r2SCAN meta-GGA gives RhO2 on ZnO(000-1) an interfacial energy of 1.62 J m-2.

r2SCAN meta-GGA predicts that Y3Si5 on AlN(000-1) has an interfacial energy of 1.39 J m-2.

r2SCAN meta-GGA predicts that the BAs(110)/NbAu2 interface has an interfacial energy of 1.42 J m-2.

r2SCAN meta-GGA gives the Si(111)/TiGe2 interface an interfacial energy of 0.94 J m-2.

r2SCAN meta-GGA predicts that the CdTe(001)/Y interface has an interfacial energy of -2.34 J m-2.

r2SCAN meta-GGA predicts that the O-terminated diamond(110)/Hf3Si2 interface has an interfacial energy of -2.99 J m-2.

r2SCAN meta-GGA predicts that the 6H-SiC(0001)/NiSi2 interface has an interfacial energy of 1.60 J m-2.

r2SCAN meta-GGA gives TaIr3 on 3C-SiC(001) an interfacial energy of 1.89 J m-2.

r2SCAN meta-GGA gives the InAs(110)/Ni2Ge interface an interfacial energy of 0.985 J m-2.

r2SCAN meta-GGA gives the AlGaSb2(001)/TiSi2 interface an interfacial energy of 1.22 J m-2.

r2SCAN meta-GGA gives the Si(001)/Ta2Si interface, with segregated B an interfacial energy of 1.39 J m-2.

r2SCAN meta-GGA predicts that HfSi on Si(110), with segregated In has an interfacial energy of 1.52 J m-2.

r2SCAN meta-GGA gives TiPt3 on Ge(001) an interfacial energy of 0.20 J m-2.

r2SCAN meta-GGA predicts that the β-Ga2O3(-201)/ErSi interface has an interfacial energy of -4.70 J m-2.

r2SCAN meta-GGA gives the 4H-SiC(000-1)/Ta2AlC interface an interfacial energy of 0.61 J m-2.

r2SCAN meta-GGA predicts that the β-Ga2O3(001)/RuGa interface has an interfacial energy of 1.09 J m-2.

r2SCAN meta-GGA gives Cu/Ir an interfacial energy of 0.650 J m-2 and a separation work per unit interface area of 3.44 J m-2.

r2SCAN meta-GGA predicts that the Si(001)/PdSi interface, with segregated Au has an interfacial energy of 0.94 J m-2.

r2SCAN meta-GGA gives the N-terminated diamond(001)/PdTe interface an interfacial energy of 4.61 J m-2.

r2SCAN meta-GGA predicts that the ZnS(110)/Ho interface has an interfacial energy of -4.70 J m-2.

r2SCAN meta-GGA gives Zr5Ge3 on GaP(110) an interfacial energy of 0.21 J m-2.

r2SCAN meta-GGA predicts that the InGaP2(001)/YIn interface has an interfacial energy of -0.86 J m-2.

r2SCAN meta-GGA gives the GaN(000-1)/Ti3SiC2 interface an interfacial energy of -1.78 J m-2.

r2SCAN meta-GGA predicts that the Ge(001)/NiSi2 interface has an interfacial energy of 0.89 J m-2.

r2SCAN meta-GGA predicts that Y on ZnS(110) has an interfacial energy of -4.98 J m-2.

r2SCAN meta-GGA predicts that the BeTe(001)/Al interface has an interfacial energy of 0.70 J m-2.

r2SCAN meta-GGA gives the SiGe(001)/TaPd3 interface an interfacial energy of -0.07 J m-2.

r2SCAN meta-GGA predicts that the AlGaAs2(001)/NbZn3 interface has an interfacial energy of 1.08 J m-2.

r2SCAN meta-GGA gives RuB2 on SiGe(110) an interfacial energy of 1.03 J m-2.

r2SCAN meta-GGA gives the GaSb(110)/LaRu2 interface an interfacial energy of -0.92 J m-2.

r2SCAN meta-GGA gives the Si(110)/TiN interface an interfacial energy of 1.94 J m-2.

r2SCAN meta-GGA predicts that Ti2Pd on c-BN(110) has an interfacial energy of 2.40 J m-2.